When Pd7InBi2Sb2 (space group C2/m) is calculated with DFT (r2SCAN), the first-neighbor distance r(Pd–Sb) is 2.62 Å, the first-neighbor distance r(Pd–Bi) is 2.80 Å, the first-neighbor distance r(Pd–In) is 2.84 Å and the d_NN(Pd–Pd) is 2.84 Å.
When Cu5O2(AsO4)2 (space group P-1) is calculated with DFT (r2SCAN), the first-neighbor distance r(As–O) is 1.68 Å and the first-neighbor distance r(Cu–O) is 1.88 Å.
We ran DFT (r2SCAN) on tetragonal NiCoSrGe₂ (space group I4̄m2) and found that its first-neighbor distance r(Co–Ge) is 2.35 Å, its first-neighbor distance r(Ni–Ge) is 2.35 Å and its first-neighbor distance r(Sr–Ge) is 3.27 Å.
We ran r2SCAN+rVV10 on SrSnOTe (space group Pnma) and found that its first-neighbor distance r(Sn–O) is 2.02 Å, its first-neighbor distance r(Sr–O) is 2.44 Å and its first-neighbor distance r(Sn–Te) is 3.04 Å.